Simulation summary

MgSc2VO6 in P1 by r²SCAN+U -> site moments (V) 0.76 μB
Hf2ON2 in P1 by r²SCAN shifted to the HSE06 gap -> refractive index at long wavelengths 2.48, electronic permittivity 6.16, refractive index at 589 nm 2.58, birefringence at long wavelengths 0.018, birefringence at 589 nm 0.020, Abbe number 20
Mn2Ni3Si in P63/mmc by r2SCAN -> bulk modulus 168 GPa
CaRh2O4 in Pnma by r2SCAN -> rms displacement along one axis at 298 K (Ca) 0.071 Å, rms displacement along one axis at 298 K (Rh) 0.050 Å, rms displacement along one axis at 298 K (O) 0.069 Å
CaLaZnAl in F-43m by r2SCAN -> electrons per atom (filled shells, Al 3p) 2.7, band centre from the Fermi level (filled shells, Al 3p) -1.28 eV
CsBiSnTe3 in P21/m by r²SCAN+rVV10 shifted to the HSE06 gap -> theoretical onset above band gap 0.10 eV, onset of direct absorption at 10 per μm 1.57 eV, direct absorption at 589 nm 13 per μm, efficiency of an ideal solar cell 0.5 μm thick by direct absorption 29.7 %
InAs2Te(113) slab in P4/mmm by r²SCAN+rVV10 (remark: perhaps lowered by a distortion) -> surface energy 0.17 J/m2
OsGa3 in P42/mnm by HISS -> theoretical band gap 1.32 eV
LaYAl2O6 in Imm2, -1.6% uniaxial strain parallel to [100] by r2SCAN -> mean electron effective mass 0.77 m_e
Ba4Bi2S(010) slab in C2/m, 9.6 Å thick by HISS+SOC -> surface ionization energy 2.24 eV
LiCaCuGeS4(010) slab in Pc by r2SCAN -> surface ionization energy 5.43 eV
Ca5Ta4O15 in P-3c1 by HSE06 -> formation energy -3.14 eV/atom
rhombohedral yttrium oxyfluoride, Fe(i) diffusion, charge state +1, unpaired electrons: 3 by HSE06 (remark: this method missed its lab check) -> migration barrier (within the (0 0 1) plane) 2.58 eV
V3O5F3 in Cc by r²SCAN+U -> elastic constant (C11) 138 GPa, elastic constant (C12) 32.8 GPa, elastic constant (C13) 28.9 GPa, elastic constant (C22) 110 GPa, elastic constant (C23) 23.4 GPa, elastic constant (C33) 151 GPa
CeHf2N4 in Pnma by r2SCAN -> shear modulus 108 GPa, Young's modulus 275 GPa
Cd3ZnS3Te in P3m1, +2% uniaxial strain along [11-20] by N12 -> energy relative to the unstrained cell 1.122 meV/atom, uniaxial stress, positive in tension 0.895 GPa
TiFeCoAl in F-43m by r2SCAN -> rms displacement along one axis at 0 K (Ti) 0.037 Å, rms displacement along one axis at 0 K (Fe) 0.036 Å, rms displacement along one axis at 0 K (Co) 0.036 Å, rms displacement along one axis at 0 K (Al) 0.044 Å
Sn2SiS4 in P21/c by r²SCAN+rVV10 -> energy above hull 4 meV/atom, cohesive energy 4.06 eV/atom, density 3.71 g/cm³, formation energy with spin-orbit coupling -0.614 eV/atom; vs experiment: density = 3.869 g/cm³ (monoclinic, X-ray density)
amorphous Si92O8 at 2.261 g/cm³ by r²SCAN+rVV10 (remark: a learned potential made the glass) -> harmonic heat capacity (100 K) 0.298 J/(g K), harmonic heat capacity (150 K) 0.466 J/(g K), harmonic heat capacity (200 K) 0.589 J/(g K), harmonic heat capacity (250 K) 0.673 J/(g K), harmonic heat capacity (300 K) 0.731 J/(g K), harmonic heat capacity (400 K) 0.800 J/(g K)
LiCa3OsO6 in R-3c by PBE -> formation energy -2.28 eV/atom
ordered Hf0.75Zr0.25 in Imm2 by r2SCAN -> wavelength (dip in reflectance) 660 nm, reflectance (dip in reflectance) 55 %
ZnBeTe2 in R3m by r²SCAN shifted to the HSE06 gap+SOC -> refractive index at long wavelengths 2.66, electronic permittivity 7.07, refractive index at 589 nm 2.85, birefringence at long wavelengths 0.030, birefringence at 589 nm 0.037, onset of direct absorption at 1 per μm 2.96 eV
cubic HfRu(110)/tetragonal SnO2(100) interface by r²SCAN+rVV10 -> shortest distance across 2.06 Å, interface dipole -1.46 eV
NiSi3P4 in I-42m, electrons by HSE06+SOC -> highest power factor over relaxation time (300 K) 18 ×10¹⁰ W/(m K² s), highest power factor over relaxation time (600 K) 46 ×10¹⁰ W/(m K² s), highest power factor over relaxation time (900 K) 85 ×10¹⁰ W/(m K² s)